Calculated properties

Compound, Space group, Method, Remark, Result
Pd2Se3S, "P2_1, No. 4", optB88-vdW, -, unit-cell volume 261.0 Å³; number of formula units Z 2
La2Zr2O7, "Fd-3m, No. 227", BEEF-vdW, -, unit-cell volume 1294 Å³; number of atoms in the cell 88
LiNbO3, "P4_2/mnm, No. 136", DFT-r2SCAN, -, unit-cell volume 383.6 Å³; number of formula units Z 4
MnCoNiAl, Pmmm, DFT-r2SCAN, -, unit-cell volume (4 atoms) 47.12 Å³; volume per atom 11.78 Å³
K3Bi3SnTe8, "R-3m, No. 166", r²SCAN+rVV10, -, unit-cell volume (hexagonal axes) 1708 Å³; number of formula units Z 3
Ga4NAs3, "Cm, No. 8", r²SCAN+D4, -, unit-cell volume (Z = 2) 307.6 Å³
NbAu2, "P6/mmm, No. 191", SCAN, -, unit-cell volume (3 atoms) 50.40 Å³
Nb2RhNiCu2Al2, "P-4m2, No. 115", DFT-PBEsol, -, unit-cell volume 110.7 Å³; number of formula units Z 1
TbBeGeH, "P4/nmm, No. 129", DFT-r2SCAN, -, unit-cell volume 110.2 Å³; number of formula units Z 2
FeCo2Pt5, "Imma, No. 74", DFT-PBEsol, -, unit-cell volume (Z = 4) 437.2 Å³
Ca4Tl4S4BrCl3, "R3m, No. 160", rev-vdW-DF2, -, unit-cell volume (hexagonal axes) 1350 Å³; number of atoms in the cell 48; volume per atom 28.12 Å³
Rh2Cu3Al3, "P-6m2, No. 187", DFT-PBE, -, unit-cell volume 117.0 Å³; number of atoms in the cell 8; volume per atom 14.62 Å³
W2GeSn3, Cm, PET-OMAD-S (machine-learned potential), -, unit-cell volume 217.5 Å³; number of atoms in the cell 12; volume per atom 18.13 Å³
Mg3CdCu6Ga2, "P3m1, No. 156", SevenNet-l3i5 (machine-learned potential), -, unit-cell volume 180.4 Å³; number of atoms in the cell 12; volume per atom 15.03 Å³
BaGa, "Imma, No. 74", DFT-PBEsol, -, unit-cell volume (Z = 4) 238.2 Å³
NaCl-type InSb, -, PET-MAD-S 1.6 (machine-learned potential), -, unit-cell volume (8 atoms) 224.5 Å³; volume per atom 28.07 Å³
CaIrAl5, "P4/mmm, No. 123", DFT-r2SCAN, -, unit-cell volume 127.2 Å³; number of formula units Z 1; volume per atom 18.17 Å³
C11b Hf2Cu, -, DFT-PBEsol, -, unit-cell volume 108.1 Å³; number of formula units Z 2
Ti3In2Al, P4/mmm, HSEsol, -, unit-cell volume 104.4 Å³; number of atoms in the cell 6
Fe4Co3Ni, Cmmm, EAM (force field), -, unit-cell volume (16 atoms) 182.6 Å³; volume per atom 11.41 Å³
PtZn15Sn16Sb16P16, "P1, No. 1", r²SCAN+rVV10, -, unit-cell volume 1683 Å³; number of formula units Z 1; volume per atom 26.29 Å³
CeEuPt2Ge4, "Amm2, No. 38", DFT-r2SCAN, -, unit-cell volume 332.6 Å³; number of formula units Z 2; volume per atom 20.79 Å³
SrMnO3, R-3c, PET-OMat-S (machine-learned potential), not the ground state, "unit-cell volume (hexagonal axes, Z = 6) 349.9 Å³"
La2MnSbO7, "Imma, No. 74", r²SCAN+U, -, unit-cell volume 593.6 Å³; number of atoms in the cell 44